Formula; Symmetry; Method; Result
M-type lutetium orthotantalate; C2/c; PET-OMat-S (machine-learned potential); "unit cell volume 287.5 Å³; number of atoms in the cell 24"
Lu3Mn9Ni2; Immm; PBE; "unit cell volume 413.8 Å³; number of atoms in the cell 28"
Ga3P2Sb; P3m1; r²SCAN; unit cell volume (Z = 1) 137.6 Å³
V2Pt3S3Se7; Cm; rVV10; "unit cell volume 633.6 Å³; number of atoms in the cell 30"
MgTaPt2; Fm-3m; r²SCAN; unit cell volume (Z = 4) 261.2 Å³
Ho3CuGeS7; P6_3; r²SCAN; "unit cell volume 483.6 Å³; number of formula units Z 2; volume per atom 20.15 Å³"
spinel cadmium indium oxide; -; vdW-DF3-opt2; unit cell volume (56 atoms) 787.9 Å³
SiSn; P6_3mc; PBEsol; "unit cell volume 107.7 Å³; number of formula units Z 2"
lorándite TlAsS2; -; r²SCAN; "unit cell volume 868.2 Å³; number of atoms in the cell 32"
YMnFeO4; P2/m; r²SCAN+U; "unit cell volume 179.9 Å³; number of formula units Z 2"
PdIn; Pm-3m; PBEsol; "unit cell volume 34.22 Å³; number of formula units Z 1"
LiTiNO; P-6m2; SCAN; "unit cell volume 40.12 Å³; number of formula units Z 1"